First-principles data

Formula; Symmetry; System; Method; Remark; Result
K2MnNp2Se6; #12; -; r²SCAN+rVV10; -; effective mass of electrons 28.00 m_e
AuNiY2; #38; -; DFT-r2SCAN; -; "R(450 nm) 53 %; R(550 nm) 60 %; R(633 nm) 56 %; R(650 nm) 57 %"
Ag8GeTe6; #31; -; r²SCAN+rVV10; -; ΔE(VB1–VB2) 0.00 eV
FeSn2; I4/mcm; -; DFT-r2SCAN; -; "mass per unit volume 8.45 g/cm^3; cohesive energy 3.60 eV atom⁻¹; DOS(E_F) 0.184 per eV per atom"
PSU; #129; -; SevenNet-l3i5 (machine-learned potential); -; "shear modulus (VRH average) 54.97 GPa; VRH-averaged elastic modulus E 134.4 GPa; elastic constant C11 180.3 GPa; elastic constant C12 68.72 GPa; elastic constant C13 30.95 GPa; elastic constant C33 127.4 GPa"
CoGeMg; #129; -; DFT-r2SCAN; -; "√⟨u²⟩ per Cartesian component for Mg at 298 K 0.090 angstrom; √⟨u²⟩ per Cartesian component for Co at 298 K 0.072 angstrom; √⟨u²⟩ per Cartesian component for Ge at 298 K 0.075 angstrom"
C18H26N4O12Zn; #2; -; r²SCAN+rVV10; -; "electron effective mass at 20° from the b axis 5.9 m_e; conduction-band effective mass 21° off the bc-plane normal 10 m_e"
CaRuO3; R-3c; -; DFT-r2SCAN; -; "Ru magnetic moment 1.14 μB; O magnetic moment 0.16 μB"
Al3O3N; Pnma; -; DFT-r2SCAN; -; "m_h* (∥ b) 0.75 m_e; hole mass parallel to the c-axis 3.0 m_e; effective mass of holes in the a direction 10 m_e"
trirutile lithium hexafluorotitanate; -; valence-band holes; HSE06+SOC; -; "S at carrier concentration 1e+18 cm⁻³ and T = 600 K 754 μV K⁻¹; S at carrier concentration 1e+19 cm⁻³ and T = 600 K 556 μV K⁻¹; S at carrier concentration 1e+20 cm⁻³ and T = 600 K 360 μV K⁻¹; S at carrier concentration 1e+21 cm⁻³ and T = 600 K 177 μV K⁻¹"
CuS4SbSn; #74; -; DFT-r2SCAN; -; "V_zz(Cu) 1.31 ×10²¹ V/m²; η_Q(Cu) 0.80; magnitude of the Cu quadrupole coupling constant 6.98 MHz; highest nuclear quadrupole resonance frequency of copper 3.85 MHz; V_zz(Sn) -3.96 ×10²¹ V/m²; η_Q(Sn) 0.34"
Sc2Zr3Ru2; C2/m; -; DFT-r2SCAN; -; "magnitude of the Ru quadrupole coupling constant 46.9 MHz; highest nuclear quadrupole resonance frequency of ruthenium 13.1 MHz"
GaNi2Pd; #123; -; HSEsol; -; softest optical mode frequency at q = 0 (negative if unstable) 118.9 cm⁻¹
In3Te4; #166; -; r²SCAN+rVV10; -; net magnetic moment μ 0.0 Bohr magnetons per atom
Cr3Fe2O12; #14; in the Fe2Se3O12 lattice; CHGNet 0.3.0 (machine-learned potential); without LO-TO splitting; highest Γ-point phonon frequency 817 cm⁻¹
La6P2Sb3Te; #12; 121Sb Mössbauer parameters; r²SCAN+rVV10; -; average Mössbauer isomer shift (IS) referenced to InSb 1.06 mm/s